First-principles data

Q: What does r²SCAN + SOC give for mobile holes (h⁺) in Ag₅PO₄Se [P4/nmm] (remark: The undoped crystal's own electrons and holes change the coefficient by 10 μV/K or more up to 10¹⁸ per cm³ at 600 K and up to 10¹⁹ at 900 K, and the second set's often at heavier doping and lower temperature too. Those values hang on the gap, and on giving electrons and holes the same relaxation time. r2SCAN usually makes a gap too narrow. HSE06 gives these bands a gap of 1.34 eV)?
A: The thermopower at 600 K for a doping level of 1e+18 cm⁻³ is 611 μV K⁻¹, the thermopower at 600 K for a doping level of 1e+19 cm⁻³ is 470 μV K⁻¹, the thermopower at 600 K for a doping level of 1e+20 cm⁻³ is 277 μV K⁻¹ and the thermopower at 600 K for a doping level of 1e+21 cm⁻³ is 110 μV K⁻¹.

Task: estimate the HSE06 + SOC result for CB electrons in Y₂SiP₄O₁₅ [P2₁2₁2].
Answer: thermopower at 600 K for a doping level of 1e+18 cm⁻³ -504 μV K⁻¹, thermopower at 600 K for a doping level of 1e+19 cm⁻³ -308 μV K⁻¹ and thermopower at 600 K for a doping level of 1e+20 cm⁻³ -132 μV K⁻¹

Q: What does r²SCAN + SOC give for mobile holes (h⁺) in monoclinic SnK₂Cl₆?
A: The thermopower at 600 K for a doping level of 1e+18 cm⁻³ is 799 μV K⁻¹, the thermopower at 600 K for a doping level of 1e+19 cm⁻³ is 600 μV K⁻¹, the thermopower at 600 K for a doping level of 1e+20 cm⁻³ is 402 μV K⁻¹ and the thermopower at 600 K for a doping level of 1e+21 cm⁻³ is 206 μV K⁻¹.

Task: estimate the r²SCAN + SOC result for holes in Ba5SeS4 [Immm].
Answer: thermopower at 600 K for a doping level of 1e+18 cm⁻³ 713 μV K⁻¹, thermopower at 600 K for a doping level of 1e+19 cm⁻³ 515 μV K⁻¹, thermopower at 600 K for a doping level of 1e+20 cm⁻³ 319 μV K⁻¹ and thermopower at 600 K for a doping level of 1e+21 cm⁻³ 138 μV K⁻¹

Q: What does r²SCAN + SOC give for CB electrons in fresnoite (TiBa₂Si₂O₈)?
A: The thermopower at 600 K for a doping level of 1e+18 cm⁻³ is -742 μV K⁻¹, the thermopower at 600 K for a doping level of 1e+19 cm⁻³ is -543 μV K⁻¹, the thermopower at 600 K for a doping level of 1e+20 cm⁻³ is -344 μV K⁻¹ and the thermopower at 600 K for a doping level of 1e+21 cm⁻³ is -142 μV K⁻¹.

Task: estimate the HSE06 + SOC result for CB electrons in langasite-type NbAl₃Ca₃Si₂O₁₄.
Answer: thermopower at 600 K for a doping level of 1e+18 cm⁻³ -773 μV K⁻¹, thermopower at 600 K for a doping level of 1e+19 cm⁻³ -575 μV K⁻¹, thermopower at 600 K for a doping level of 1e+20 cm⁻³ -376 μV K⁻¹ and thermopower at 600 K for a doping level of 1e+21 cm⁻³ -176 μV K⁻¹

Task: estimate the HSE06 + SOC result for mobile holes (h⁺) in NbSrO₂N [Ima2].
Answer: thermopower at 600 K for a doping level of 1e+18 cm⁻³ 645 μV K⁻¹, thermopower at 600 K for a doping level of 1e+19 cm⁻³ 447 μV K⁻¹, thermopower at 600 K for a doping level of 1e+20 cm⁻³ 251 μV K⁻¹ and thermopower at 600 K for a doping level of 1e+21 cm⁻³ 77 μV K⁻¹

Task: estimate the HSE06 + SOC result for electrons in HfGeTe4 [Cmc21].
Answer: thermopower at 600 K for a doping level of 1e+18 cm⁻³ -567 μV K⁻¹, thermopower at 600 K for a doping level of 1e+19 cm⁻³ -380 μV K⁻¹, thermopower at 600 K for a doping level of 1e+20 cm⁻³ -199 μV K⁻¹ and thermopower at 600 K for a doping level of 1e+21 cm⁻³ -63 μV K⁻¹